Simulation summary

Crystal & Symmetry & Theory & Calculated onset above band gap [eV] & Onset of direct absorption at 10 per μm [eV] & Direct absorption at 589 nm [per μm] & Efficiency of an ideal solar cell 0.5 μm thick by direct absorption [%] \\
\hline
NaBaMnCl$_6$ & C2 & r2SCAN+U+rVV10 shifted to the HSE06 gap & 0.05 & 3.49 & 5.0 & 15.8 \\